First-principles data

At the DFT-r2SCAN level, monoclinic MgZnGa (C2/m) shows a ħω_p (intraband, unscreened) of 6.96 eV, a lowest principal unscreened plasma frequency of 6.61 eV, a lowest plasmon energy of 13.05 eV, a plasmonic quality factor −ε1/ε2 at 633 nm of 0.15, a solar absorptance of an opaque sample of 27 % and a daylight transmission at 10 nm thickness of 8 %.

At the r2SCAN+rVV10 level, orthorhombic Ag₃SnTe₄ (Pmn2₁) shows a volume of 32.1 Å³/atom.

According to DFT-r2SCAN, hexagonal Tb₃CuSnS₇ (P6₃) (remark: signs depend on the cell's orientation) has a linear electrooptic coefficient r33 (electronic only) of 0.44 pm/V, a linear electrooptic coefficient r51 (electronic only) of 0.24 pm/V, a linear electrooptic coefficient r13 (electronic only) of 0.24 pm/V and a linear electrooptic coefficient r41 (electronic only) of 0.00 pm/V.

At the PBEsol+DMFT at 600 K level, tetragonal Nb₄O₅ (P4₂/nmc) shows a magnetic-ion character at the poorer band edge in DMFT, set to 0 if gapless or if a wide band determines the gap of 0.00 %.

At the DFT-r2SCAN level, InGaAs₂(110) covered by Ir₂Si shows an interface energy per unit area of 1.12 J/m2.

According to DFT-r2SCAN, orthorhombic La₂Mg₄RuPt (Amm2) has a volume of 23.4 Å³/atom.

According to r2SCAN+rVV10, HgAl2Te4 (I-4) has a vibrational free energy at 50 K of 26 meV per atom, a vibrational free energy at 100 K of 19 meV per atom, a vibrational free energy at 200 K of -8 meV per atom, a vibrational free energy at 298 K of -46 meV per atom, a vibrational free energy at 600 K of -204 meV per atom and a vibrational free energy at 1000 K of -473 meV per atom.

According to r2SCAN+rVV10, Y2Sc2ZrP3 (Cmcm) has a maximum on-site magnetic moment of 0.25 μ_B, a spontaneous magnetization of 0.00 T, a magnitude of the spin polarisation P at the Fermi energy of 0.00 % and a ferromagnetic stabilization energy relative to the lowest competing magnetic order of -7 meV per magnetic atom.